Simulation summary

| crystal | space group | theory | result |
|---|---|---|---|
| Be5STe4 | R3m | DFT-PBEsol | unit-cell volume (hexagonal axes) 612.4 Å³; number of formula units Z 3; volume per atom 20.41 Å³ |
| BaSrAu4Sn4 | P4mm | BLYP | volume of the unit cell 290.4 Å³; number of formula units Z 1 |
| Cd$_2$P$_2$Se$_6$ | R-3, rhombohedral | HSE06+D3 | cell volume V (hexagonal axes) 702.9 Å³; number of atoms in the cell 30 |
| ZnNa$_2$SiTe$_4$ | I-4, tetragonal | r²SCAN+rVV10 | cell volume V (16 atoms) 509.8 Å³ |
| Cu$_2$Ni$_3$Co$_3$ | Pmn2$_1$, orthorhombic | EAM (force field) | volume of the conventional unit cell 180.1 Å³; number of atoms in the cell 16 |
| CrB-type VB | Cmcm, orthorhombic | DFT (r2SCAN) | conventional cell volume (8 atoms) 71.76 Å³ |
| Ga$_2$Sc$_2$Li | P4/mbm, tetragonal | PET-OMat-S (machine-learned potential) | unit cell volume (Z = 2) 195.7 Å³ |
| HfZrPdZn | P4mm | optB88-vdW | volume of the conventional unit cell (4 atoms) 74.21 Å³ |